Calculated properties

r²SCAN, of the electrons alone, at long wavelengths run on CsBiCl2F2 (space group Cmcm, #63) finished: birefringence = 0.339, refractive index = 1.760
r²SCAN, of the electrons alone, at long wavelengths run on K4CdAs2 (space group R-3m, #166) finished: birefringence = 0.414, refractive index = 2.175